Calculated properties

With r²SCAN+U, we obtain for Tl2CrF5 in P4/mmm a thallium electric field gradient (V_zz) of 5.76 ×10²¹ V/m², a thallium electric field gradient (EFG) asymmetry parameter of 0.25, a chromium electric field gradient (V_zz) of 5.38 ×10²¹ V/m², a chromium electric field gradient (EFG) asymmetry parameter of 0.00, a Cr quadrupolar coupling constant C_Q (absolute value) of 19.5 MHz and a Cr NQR frequency ν_NQR (highest line) of 9.76 MHz.

With r²SCAN+rVV10 shifted to the HSE06 gap, we obtain for C₁₀H₁₁N₃OS in P1̄ a direct absorption edge (α = 1 μm⁻¹) of 3.69 eV, a calculated absorption onset relative to the band gap of 0.04 eV, a direct absorption edge (α = 10 μm⁻¹) of 4.66 eV, an α at 589 nm (direct transitions only) of 0.00 per μm and an ideal solar conversion efficiency of a 0.5 micron thick PV cell without phonon-assisted absorption of 0.6 %.

Calculations on Mg₃Zn₃S₂Se₄ in Cm (ε_[010] = +2%, uniaxial) with TASK yield a calculated smallest valence-to-conduction band gap at the same k-point of 3.661 eV.

With r²SCAN+rVV10, we obtain for Fr2KEuBr6 in Fm-3m an energy above the convex hull of 19 meV atom⁻¹, a crystallographic density D_x of 4.56 g/cm3 and a formation energy with SOC of -1.956 eV atom⁻¹.

Calculations on SrRh₂B₂ in Fddd with AM05 (remark: doubtful: it includes the strain energy of another functional's geometry) yield a ΔH_f of -0.5 eV atom⁻¹.

Calculations on Bi₅SbS₄Te₅ in P3m1 (-1% biaxial strain parallel to (0001)) with rev-vdW-DF2 yield a volume of 30 Å3/atom.

Calculations on MgMo₂O₄ in Fd3̄m with DFT-HSE06 yield a max. abs. magnetic moment per Mo atom (within atomic spheres) of 1.67 μB.

With DFT-r2SCAN, we obtain for Ba₂AgGa₃Ge₄ in P4̄m2 an average Bader charge of Ba of 1.27 e, an average Bader charge of Ag of -0.30 e, an average Bader charge of Ga of 0.04 e and an average Bader charge of Ge of -0.59 e.

Calculations on Sr3Pd2Ag3 in Cmcm with DFT-r2SCAN yield a ΔH_f of -0.4 eV atom⁻¹.

Calculations on NaMgSbCl₆ in P312 with DFT-PBEsol yield a G_Hill of 8.78 GPa, a Young's modulus E in the Hill approximation of 23.08 GPa, an elastic stiffness c11 of 42.23 GPa, an elastic stiffness c12 of 22.30 GPa and an elastic stiffness c13 of 12.54 GPa.

Calculations on tetragonal GeO₂(110) on tetragonal AlInAs₂(100) [zincblende (110)] with r²SCAN+rVV10 yield a work of separation of 0.946 J/m^2, a minimum interfacial distance of 1.83 Å and an interface dipole of 1.14 eV.

With DFT-HSE06, we obtain for substitutional tantalum on the molybdenum site (Ta_Mo) in NbMo₂Pt in P4₂/mmc (substituted fraction x = 1/16) a DOS within ~0.4 eV of E_F of 0.830 states/eV per atom.